Computed values

Formula & Symmetry & Method & Result \\
\hline
cubic TlCs2BF6 & Fm-3m & r²SCAN & volume of the conventional unit cell 670.0 Å³; number of atoms in the cell 40 \\
tetragonal PdBa2 & I4/mmm & r²SCAN & volume of the unit cell (Z = 2) 242.2 Å³; volume per atom 40.36 Å³ \\
orthorhombic Zr4ON3 & Cmmm & r²SCAN & unit cell volume 193.8 Å³; number of formula units Z 2 \\
SrBrI & C2/m & rVV10 & unit cell volume 491.1 Å³; number of formula units Z 4; volume per atom 40.93 Å³ \\
tetragonal Pd2LaGe2 & I4/mmm & PET-OMat-S (machine-learned potential) & unit cell volume (10 atoms) 198.6 Å³ \\
hexagonal Ca5Pd9B2Bi2 & P-6m2 & r²SCAN & volume of the conventional unit cell 337.3 Å³; number of formula units Z 1 \\
hexagonal lithium strontium phosphate & P61 & r²SCAN & unit cell volume 531.7 Å³; number of formula units Z 6 \\
triclinic Co3Rh2Ir & P1 & PET-OMat-S (machine-learned potential) & unit cell volume 76.20 Å³; number of atoms in the cell 6 \\